Calculated properties

When SiC (4H, P63mc) is measured, the refractive index is 2.64 (at 600 nm).
Q: What does DFT-r2SCAN give for SiC in P3m1?
A: The E_onset (α = 10 μm⁻¹) is 5.092 eV, the optical reflectance for 589 nm light is 20.35 %, the optical constant n at 589 nm is 2.644, the k (589 nm) is 0.000, the optical constant n at 193 nm is 3.896 and the k (193 nm) is 1.176.

Task: estimate the r2SCAN+rVV10 result for Sc5GeTe5 in C2/m.
Answer: E_surf for the lowest-energy termination of the most easily formed face 0.54 J m-2 and work function of the most stable termination of the lowest-energy surface 4.02 eV

Task: estimate the DFT-r2SCAN result for K₃PH₆ in Cmc2₁.
Answer: electron effective mass me* along the c direction 0.82 m0, effective mass of electrons along the crystallographic b axis 1.2 m0 and a-axis electron effective mass 1.5 m0

Task: estimate the DFT-r2SCAN result for Ni2TaIn in P4/mmm.
Answer: DOS(EF) (with SOC) 0.45 per eV per atom

Task: estimate the DFT-r2SCAN result for RbNaZnTe₂ in C2/c.
Answer: hole effective mass (harmonic mean over directions) 0.907 m0

In the lab, bulk BaTiO3 (tetragonal, P4mm) shows a band gap of 3.2 eV.
Task: estimate the DFT-PBEsol result for BaTiO₃ (001) in C2/c (11.9 Å thick layer).
Answer: calculated E_gap 4.0 eV

Q: What does DFT-r2SCAN give for NiAu₃ in P4/mmm?
A: The ε1 at 633 nm is -11 and the imaginary permittivity ε″ at 633 nm is 16.

Task: estimate the DFT-r2SCAN result for Sc₈Ga₂Sn in C2/m.
Answer: rigidity modulus 35.1 GPa, Young's modulus 90.0 GPa, transverse contraction ratio 0.28, ρ_calc 4.26 g/cm3, incompressibility K 68.5 GPa and universal elastic anisotropy (AU) 1.2

Task: estimate the r2SCAN+rVV10 result for Ag₃SiSe₄ in I-42m.
Answer: Vzz(Si) 0.04 ×10²¹ V/m², Vzz(Se) 20.1 ×10²¹ V/m² and EFG asymmetry parameter η at the Se site 0.03

Task: estimate the DFT-r2SCAN result for BaSn₂ in Fd-3m.
Answer: ε1 at 633 nm -10 and imaginary permittivity ε″ at 633 nm 11

Q: What does DFT-PBEsol give for Ta substituting for Ge in kesterite Cu2ZnGeS4 in I-4 (1 in 4)?
A: The substitutional energy is -0.2 eV.

Task: estimate the r2SCAN+rVV10 result for Cs₃Ce₂AcTe₆ in C2/m.
Answer: energy above hull (E_hull) 2 meV atom⁻¹, energy of cohesion 4.20 eV per atom, ρ_calc 5.35 g/cm3 and energy of formation including the spin-orbit interaction -1.703 eV per atom